Calculated properties

We ran r2SCAN+U+rVV10 on Sr3MnBr8 (space group C222) and found that its volume of the conventional unit cell (24 atoms) is 889.9 Å³ and its volume per atom is 37.08 Å³.

When Pd4B (space group C2/c) is calculated with r²SCAN, the unit-cell volume (20 atoms) is 272.0 Å³.

When gamma-cuprous chloride is calculated with SevenNet-0+D3(BJ) (machine-learned potential), the unit cell volume (Z = 4) is 152.1 Å³.

We ran mBEEF on HfZrGe2Sb2 (space group Imma) and found that its volume of the unit cell is 488.8 Å³ and its number of atoms in the cell is 24.

When BaAu2 (space group P6/mmm) is calculated with PBEsol, the volume of the unit cell is 81.11 Å³ and the number of formula units Z is 1.

We ran PET-OMat-S (machine-learned potential) on D022 HfAl3 (space group I4/mmm) and found that its conventional cell volume (8 atoms) is 138.7 Å³.

We ran r²SCAN on Ba2TbNbO6 (space group I4/m) and found that its conventional cell volume is 304.2 Å³ and its number of atoms in the cell is 20.

We ran SevenNet-l3i5 (machine-learned potential) on Mn6BGe2 (space group P-62m) (remark: doubtful: it relaxed to a cell whose proportions differ from the given one's by over 8%) and found that its unit-cell volume is 102.4 Å³, its number of atoms in the cell is 9 and its volume per atom is 11.38 Å³.

When MgCu2F12 (space group P-4m2) is calculated with r2SCAN+D3(BJ), the volume of the unit cell is 189.9 Å³ and the number of formula units Z is 1.

When TaReMoP3 (space group Cm) is calculated with r²SCAN, the cell volume is 175.8 Å³, the number of formula units Z is 2 and the volume per atom is 14.65 Å³.

When BaPdSn2 (space group Cmcm) is calculated with r²SCAN, the volume of the unit cell (Z = 4) is 449.6 Å³.

When PdBi (space group Cmc21) is calculated with r²SCAN, the unit cell volume (32 atoms) is 686.4 Å³.

When Cu4Al4S4Te3Se (space group Pm) is calculated with PBEsol, the conventional cell volume is 344.4 Å³ and the number of formula units Z is 1.

We ran PET-OMAD-S (machine-learned potential) on Sc3AlN4 (space group Pm) and found that its volume of the unit cell is 98.92 Å³ and its number of formula units Z is 1.

When In4GaP4Sb (space group R3m) is calculated with r²SCAN, the conventional cell volume (hexagonal axes) is 790.8 Å³, the number of formula units Z is 3 and the volume per atom is 26.36 Å³.

We ran r²SCAN on beta-PtO2 (space group Pnnm) and found that its cell volume V is 64.32 Å³, its number of formula units Z is 2 and its volume per atom is 10.72 Å³.

We ran RPBE on cubic antiperovskite La3AlN and found that its cell volume (5 atoms) is 136.3 Å³ and its volume per atom is 27.27 Å³.

When magnesium pyroarsenate (Mg2As2O7) (space group P-1) is calculated with PBEsol, the unit-cell volume (Z = 2) is 263.0 Å³.

We ran HSE12s on MnFePtCo (space group Imm2) (remark: doubtful: it relaxed to a cell whose proportions differ from the given one's by over 8%) and found that its cell volume V is 118.0 Å³ and its number of atoms in the cell is 8.

We ran r²SCAN on Ba2ScBiNb2O9 (space group Cmmm) and found that its unit cell volume is 416.8 Å³, its number of formula units Z is 2 and its volume per atom is 13.89 Å³.

When CuAgGe2N2O2 (space group Pm) is calculated with PBEsol, the cell volume V (Z = 1) is 111.2 Å³ and the volume per atom is 13.90 Å³.

We ran r2SCAN+rVV10 on Cd4BeTe5 (space group I-4m2) and found that its volume of the conventional unit cell (Z = 2) is 640.6 Å³.

We ran WC on Cd2SSe (space group R-3m) and found that its conventional cell volume (hexagonal axes) is 253.5 Å³, its number of formula units Z is 3 and its volume per atom is 21.13 Å³.

When Cu2(O2)(SeO4) (space group P2/c) is calculated with r2SCAN+rVV10, the conventional cell volume is 218.3 Å³ and the number of atoms in the cell is 18.